DFT results

[r2SCAN meta-GGA] B4 Y1 Zr1 (Immm): unit cell volume = 133.8 Å³, number of formula units Z = 2
[r2SCAN+D3(BJ)] Hf1 Te3 (Cmcm): unit cell volume (Z = 4) = 469.6 Å³
[r2SCAN meta-GGA] C2 Ca1 Eu1 O6 (R-3): unit cell volume (hexagonal axes) = 396.3 Å³, number of atoms in the cell = 30, volume per atom = 13.21 Å³
[PET-MAD-S 1.6 (machine-learned potential)] Ca1 H6 Si1 (R-3): unit cell volume (hexagonal axes, Z = 3) = 230.4 Å³, volume per atom = 9.598 Å³
[DFT (PBEsol)] Ge3 Nb4 Ti1 (I4/mcm): unit cell volume = 513.6 Å³, number of atoms in the cell = 32
[r2SCAN meta-GGA] Ag2HgGeTe4 (I-4): unit cell volume (Z = 2) = 517.4 Å³
[revTPSS] Al3 As1 Sb2 (P3m1): unit cell volume = 163.6 Å³, number of atoms in the cell = 6, volume per atom = 27.26 Å³
[r2SCAN meta-GGA] In2 Ni1 Zr3 (P-3m1): unit cell volume = 122.2 Å³, number of atoms in the cell = 6
[r2SCAN+rVV10] MoPtS4 (C2/m): unit cell volume = 225.5 Å³, number of atoms in the cell = 12, volume per atom = 18.79 Å³
[PBE+D3(BJ)] As2 Ga1 P1 Sb2 (Imm2): unit cell volume = 322.8 Å³, number of atoms in the cell = 12, volume per atom = 26.90 Å³
[SevenNet-l3i5 (machine-learned potential)] ordered GaP0.25As0.25Sb0.5 (Pmm2): unit cell volume (8 atoms) = 203.8 Å³
[r2SCAN meta-GGA] Mn4 O12 Pr1 Sr3 (Amm2): unit cell volume (Z = 2) = 444.4 Å³, volume per atom = 11.11 Å³
[DFT-LDA] Au1 Ca2 Zn3 (R-3m): unit cell volume (hexagonal axes, 18 atoms) = 332.1 Å³
[PBE+D3(BJ)] Ga4As3P (P-43m): unit cell volume = 177.6 Å³, number of atoms in the cell = 8
[r2SCAN meta-GGA] zincblende ScN: unit cell volume = 115.6 Å³, number of atoms in the cell = 8
[DFT (PBE)] BaPtIn (P-6m2): unit cell volume = 91.18 Å³, number of formula units Z = 1